Within the study of a defect in DD-RSH-CAM (on r²SCAN's structures), the H_i defect in rubidium lithium magnesium oxide RbLiMgO2 in I-4m2 is found to have a DD-RSH-CAM donor ionization energy of interstitial hydrogen (level below EC) of 1.56 eV, a defect acceptor level above the VBM (DD-RSH-CAM) of 5.64 eV and a min(ET − EV, EC − ET) for the deepest defect level in DD-RSH-CAM of 1.56 eV.